First-principles data

formula & symmetry & theory & B$_{0}$ [GPa] \\
\hline
Sr2CuO2Br & R-3m & DFT (PBEsol) & 53 \\
Ga$_{2}$SiS & I$\bar{4}$2d & DFT (PBEsol) & 69 \\
Ti$_{4}$Mo$_{3}$ intermetallic & Cm & DFT (r2SCAN) & 161 \\
KB$_{21}$H$_{18}$ & C2 & DFT (r2SCAN) & 10 \\